r2SCAN gives Al10Co2Sc (Cmcm, orthorhombic) a CIELAB lightness L* of 82, a CIELAB a* of 1, a CIELAB b* of 1 and a chroma C* of 1.

r²SCAN with HSE06 band edges gives the point defect Mg_In in InLiMo3O8 (P3m1, trigonal) (remark: further charges may be stable) an unpaired electron count at charge 0 of 1 and an unpaired electron count at charge -1 of 0.00.

r2SCAN predicts that HfNbSn (I4mm) has a magnitude of the Nb spin magnetic moment with spin-orbit coupling of 0.36 Bohr magnetons.

r2SCAN gives Gd3La13O24 (C2, monoclinic) an average phonon frequency of the La atoms of 141 1/cm, an average phonon frequency of the Gd atoms of 136 1/cm and an average phonon frequency of the O atoms of 338 1/cm.

r2SCAN gives F3KPd (Pm-3m, cubic) an effective mass of electrons of 1.60 mₑ.

HSE06 predicts that AgGeO5Sb (Pna2_1, orthorhombic) has a calculated bandgap energy of 2.84 eV.

PET-OMat-S (machine-learned potential) gives LaOsAl4 (Pmma) a heat of formation of -0.53 eV atom⁻¹.

r²SCAN+rVV10 shifted to the HSE06 gap gives Cl6CsP (R-3m, rhombohedral) a refractive index at 589 nm (E ⊥ c) of 1.80 and a refractive index along the c axis at 589 nm of 1.82.

HSE06, as a correction to r²SCAN+rVV10 gives Ca2GdO6Ru(111) (C2/m, monoclinic) (remark: about 1.1 eV less on a face of like energy) an E_vac − E_VBM (HSE06) of 6.10 eV and a surface HSE06 electron affinity of 3.72 eV.

r2SCAN predicts that CaMg4Ge2 (P42/mnm) has an average imaginary part of the interband relative permittivity (800–2500 nm) of 23.

rev-vdW-DF2 gives HgPbTe2 (Amm2, orthorhombic) (4 GPa) a volume per atom of 28.7 Å^3/atom.

HSE06+BSE gives BCl2KMgO3Zn (R3, rhombohedral) a binding energy E_bind of the lowest momentum-direct exciton of 1.337 eV, a lowest dipole-allowed exciton energy of 5.063 eV and a real part of the complex refractive index at 589 nm with excitonic effects of 1.633.

PET-OMat-S (machine-learned potential) gives MoIr3 (P63/mmc) (+0.75% biaxial strain in the (0001) plane) a lowest zone-center optical phonon frequency (negative if imaginary) of 82.78 1/cm.

HSE06 predicts that the point defect Vac_Ga in GaInO4Zn (P2/m, monoclinic) (modeled as an ordered alloy) (remark: the host may rearrange around v_Ga(0); v_Ga can rearrange into a lower defect; shallow levels aren't counted) has a most positive stable charge state of 0 e.

optB88-vdW gives InNiRuZr (F-43m, cubic) a heat of formation of -0.36 eV atom⁻¹.

r2SCAN predicts that Fe2MnNi (Fm-3m, cubic) has a volume per atom of 12.0 Å^3/atom.

r2SCAN predicts that the point defect Al_Sn (site 2 of 2) in Pd12Sn3Ta (P4/mmm, tetragonal) (1 in every 6 substituted) has a unit-cell edge length a of 3.966 angstrom, a length of lattice vector c of 15.90 angstrom, a ⟨d⟩ from the doped site to its 12 NNs of 2.792 angstrom and a per-atom volume change ΔV/V0 of -1.185 %.

LDA predicts that In4NAs3 (Pmm2) has a volume per atom of 23.5 Å^3/atom.

PBEsol+DMFT at 600 K, paramagnetic gives O16Rh5V3 (Cmmm, orthorhombic) (double counting: following, bands: pbesol, kelvin: 600) (remark: with its metals' d counts shifted unequally) a DMFT mass enhancement of 1.21 and an electronic specific heat coefficient γ per formula unit from dynamical mean-field theory of 19.0 mJ/(mol K²).

r2SCAN predicts that Nb2O8W (Cm, monoclinic) has a volume per atom of 14.0 Å^3/atom.

r2SCAN gives CdPd5 (Cmmm, orthorhombic) a volume per atom of 15.5 Å^3/atom.

r²SCAN+U gives K2NpO6Sr2 (C2/m, monoclinic) a 2p orbital population per O atom (occupied states) of 4.9 and an oxygen 2p band centre (filled states only, valence band top at zero) of -1.51 eV.

HSE06 predicts that LuN (Fm-3m, cubic) (r2SCAN-optimized structure) has a calculated bandgap energy of 0.84 eV. In the lab, LuN (Fm-3m) shows a band gap of 1.6 eV (rock-salt).

r2SCAN gives F6FrRe (R-3m, rhombohedral) a net spin moment of 0.25 Bohr magnetons per atom.

HSE06 gives the (110) surface of cubic Hf3N4 (I-43d) (ending in half a plane of Hf over HfN, from the bulk band edges) an E_vac − E_VBM of 3.57 eV.

HSE06 + SOC gives holes in NbO2 (P2_1/c, monoclinic) a maximum power factor per unit relaxation time (PF/τ) at 300 K of 8.9 ×10¹⁰ W/(m K² s), a maximum power factor per unit relaxation time (PF/τ) at 600 K of 23 ×10¹⁰ W/(m K² s) and a maximum power factor per unit relaxation time (PF/τ) at 900 K of 31 ×10¹⁰ W/(m K² s).

r2SCAN gives Sr2Mg3Si4 (C2/m) a reflectance at a wavelength of 450 nm of 46 %, a reflectance at a wavelength of 550 nm of 44 %, a reflectance at a wavelength of 633 nm of 43 % and a reflectance at a wavelength of 650 nm of 42 %.

r²SCAN with HSE06 band edges predicts that the interface between Ti5Ge3 and SiGe(001) has an Ec − EF at the interface of 0.57 eV and an EF − Ev at the interface of 0.47 eV.

r²SCAN+rVV10 gives the neutral point defect Vac_H in C14H13N5OZn (P-1, triclinic) (Wyckoff position 2i (0.19, 0.44, 0.0), H-rich limit) a formation energy of 1.28 eV.

r2SCAN gives Y2Au3Al4Sn (P-4m2) a shear modulus of 36.2 GPa, a Young's modulus of elasticity of 97.1 GPa, a Poisson ratio of 0.34, a crystal density of 8.22 g/cm^3, a bulk modulus −V(∂P/∂V) of 102 GPa and a universal anisotropic index of 0.31.

r²SCAN+rVV10 predicts that C10H9CdNO8 (P-1, triclinic) has a stiffness coefficient c11 of 30.1 GPa, a stiffness coefficient c12 of 15.1 GPa, a stiffness coefficient c13 of 19.3 GPa, a stiffness coefficient c22 of 31.2 GPa, a stiffness coefficient c23 of 12.7 GPa and a stiffness coefficient c33 of 43.3 GPa.

r2SCAN predicts that La5NO2S4 (C2/m, monoclinic) has a volume per atom of 22.2 Å^3/atom.